| Compound | Space group | Functional | Remark | Result |
|---|---|---|---|---|
| strontium germanate | R-3 | r2SCAN | - | net moment 0.00 μB/formula unit |
| manganese tantalate | P4_2/mnm | PBE+U | other calculations of this phase find no net moment | magnetic moment per formula unit 5.00 μB |
| Zr4Mo3Re3Tc2 | P-6m2 | r2SCAN | - | net moment 0.00 μB/formula unit |
| AuInGeTe4 | I-4 | r2SCAN | - | M_tot 0.00 μB per formula unit |
| B2 YIr | Pm-3m | r2SCAN | the magnetic order is undecided | magnetic moment per formula unit 0.00 μB |
| BiCrF6 | R-3 | r2SCAN+U | the magnetic order is undecided | magnetic moment per formula unit 3.00 μB |
| HfZr2N4 | Cmcm | r2SCAN+rVV10 | - | net magnetic moment 0.00 μB/formula unit |
| Zr3O | P6_322 | r2SCAN | - | magnetic moment 0.00 μB per formula unit |